ZnHfN2 in P3m1
functional: PBEsol on HSE06 bands with spin–orbit coupling
mean mobility of electrons over crystal directions at room temperature: 27.13 cm2/V·s
in-plane (basal) electron mobility at room temperature: 33.37 cm2/V·s
μe,∥c (300 K): 14.63 cm2/V·s
hole mobility at room temperature averaged over x, y and z: 126.5 cm2/V·s
mobility of holes parallel to the basal plane at room temperature: 159.1 cm2/V·s
300 K hole mobility along the crystallographic c axis: 61.16 cm2/V·s

zinc blende aluminum phosphide
functional: PBEsol on HSE06 bands with spin–orbit coupling
mean mobility of electrons over crystal directions at room temperature: 549.8 cm2/V·s
mean mobility of electrons parallel to the strained plane at room temperature: 549.8 cm2/V·s
out-of-plane component of the electron mobility μn under in-plane strain (300 K): 549.8 cm2/V·s
hole mobility at room temperature averaged over x, y and z: 103.6 cm2/V·s
average hole mobility in the strained plane at room temperature: 103.6 cm2/V·s
μp normal to the strained plane at room temperature: 103.6 cm2/V·s
experiment: electron mobility = 80 cm²/(V s) (zincblende, 300 K, high-purity)